Simulation summary

r2SCAN+rVV10 with HSE06 band edges run on CdC4N2H4Cl2 in #12, Br_{Cl}, in equilibrium with the phases into which the crystal would decompose (remark: further charges may be stable) finished: formation energy at the VBM for charge state 0 = 0.02 eV
r2SCAN with HSE06 band edges run on ReO3-type F3Sc, O_{F}, in the growth that favours it most finished: formation energy at the VBM for charge state 0 = 2.10 eV, formation energy at the VBM for charge state -1 = 6.25 eV
r2SCAN with HSE06 band edges run on half-Heusler BiCoZr, C_{Bi}, in the growth that favours it most finished: formation energy at the VBM for charge state +3 = 3.94 eV, formation energy at the VBM for charge state +2 = 4.41 eV, formation energy at the VBM for charge state 0 = 5.32 eV, formation energy at the VBM for charge state -1 = 5.94 eV
r2SCAN with HSE06 band edges run on ordered In0.5Ga0.5N in #26, Si_{Ga}, in equilibrium with the phases into which the crystal would decompose (remark: further charges may be stable) finished: formation energy at the VBM for charge state +1 = -1.62 eV, formation energy at the VBM for charge state 0 = -0.04 eV
r2SCAN with HSE06 band edges run on Hf2Pt4Sb4Zr in #121, V_{Pt}, in the growth that favours it most finished: formation energy at the VBM for charge state 0 = 1.20 eV, formation energy at the VBM for charge state -1 = 2.51 eV
r2SCAN with HSE06 band edges run on Nb2O4Sr in #57, S_{O}, site 4d at 0.49 0.65 0.25, in the growth that favours it most finished: formation energy at the VBM for charge state -1 = 2.80 eV, formation energy at the VBM for charge state -2 = 4.97 eV
r2SCAN with HSE06 band edges run on orthorhombic LaGaO3 in Pnma, La vacancy, in the growth that favours it most finished: formation energy at the VBM for charge state +3 = 3.55 eV, formation energy at the VBM for charge state +1 = 4.11 eV, formation energy at the VBM for charge state 0 = 5.67 eV, formation energy at the VBM for charge state -1 = 6.92 eV, formation energy at the VBM for charge state -2 = 7.52 eV, formation energy at the VBM for charge state -3 = 8.90 eV
r2SCAN with HSE06 band edges run on AgCu2S4Sb in #121, N_{S}, in the growth that favours it most finished: formation energy at the VBM for charge state 0 = 3.82 eV, formation energy at the VBM for charge state -1 = 3.84 eV
r2SCAN with HSE06 band edges run on Ag2CaO4 in #88, V_{O}, in equilibrium with the phases into which the crystal would decompose finished: formation energy at the VBM for charge state +2 = -0.80 eV, formation energy at the VBM for charge state +1 = -0.08 eV, formation energy at the VBM for charge state 0 = 1.21 eV, formation energy at the VBM for charge state -1 = 3.49 eV, formation energy at the VBM for charge state -2 = 6.71 eV
r2SCAN+rVV10 with HSE06 band edges run on rock-salt HRb in #225, Cu_{i}, in the growth that favours it most finished: formation energy at the VBM for charge state +3 = -1.59 eV, formation energy at the VBM for charge state +2 = -1.49 eV, formation energy at the VBM for charge state +1 = -1.12 eV, formation energy at the VBM for charge state 0 = 2.67 eV, formation energy at the VBM for charge state -1 = 6.57 eV
r2SCAN with HSE06 band edges run on sillenite-type Bi12O20Si, Si_{i}, in the growth that favours it most finished: formation energy at the VBM for charge state +4 = -5.17 eV, formation energy at the VBM for charge state +1 = 2.90 eV
r2SCAN with HSE06 band edges run on δ′-O3SiSr, F_{O}, site 4e at 0.4 0.63 0.55, in the growth that favours it most finished: formation energy at the VBM for charge state +1 = -3.11 eV, formation energy at the VBM for charge state -1 = 7.14 eV